Within LDA, η-Ti$_3$N$_2$ is found to have a unit-cell volume (hexagonal axes) of 160.6 Å³ and a number of formula units Z of 3. wurtzite InN (P63mc) was studied in AM05, where its unit cell volume (Z = 2) equals 63.76 Å³. Zr$_5$LiP$_6$ (No. 12) was studied in r²SCAN, where its volume of the unit cell (Z = 2) equals 443.0 Å³. HgCu$_2$SiSe$_3$S (No. 8) was studied in GGA-PBEsol, where its conventional cell volume equals 338.8 Å³ and its number of atoms in the cell equals 16. Ga$_4$SeS$_3$ (No. 156) was studied in PBE+D3(BJ), where its cell volume equals 177.6 Å³ and its number of formula units Z equals 1. Au$_{13}$AgCu$_8$Pd$_2$ (No. 99) was studied in r²SCAN, where its unit cell volume (24 atoms) equals 367.2 Å³ and its volume per atom equals 15.30 Å³. Within GGA-PBEsol, Al$_5$Ru (No. 123) is found to have a unit-cell volume of 92.25 Å³, a number of atoms in the cell of 6 and a volume per atom of 15.38 Å³. Within GGA-PBEsol, tricobalt nitride (No. 187) is found to have a unit-cell volume (4 atoms) of 36.66 Å³. Sn$_5$PbSe$_6$ (No. 12) was studied in HSEsol, where its cell volume (24 atoms) equals 635.7 Å³. Within GGA-PBE, paraelectric LiNbO3 (R-3c) is found to have a unit cell volume (hexagonal axes, Z = 6) of 328.6 Å³. Within GGA-PBEsol, indium orthovanadate (No. 30) is found to have a unit-cell volume of 135.9 Å³, a number of atoms in the cell of 12 and a volume per atom of 11.33 Å³. Within GGA-PBE, tin(IV) oxide (No. 227) is found to have a cell volume (24 atoms) of 708.6 Å³. Within PET-OMat-S+D3(BJ) (machine-learned potential), Sn2SeS3 (P-3m1) is found to have a unit cell volume of 282.9 Å³ and a number of formula units Z of 2. CuIrSc$_2$ (No. 225) was studied in optB86b-vdW, where its conventional cell volume equals 266.1 Å³ and its number of formula units Z equals 4. Within PET-MAD-S 1.6 (machine-learned potential), RuCs$_2$O$_2$Cl$_4$ (No. 139) is found to have a unit-cell volume of 514.0 Å³ and a number of atoms in the cell of 18. Within MACE-MPA-0 (machine-learned potential), GaFe$_6$Si (No. 123) is found to have a unit cell volume of 94.03 Å³ and a number of atoms in the cell of 8.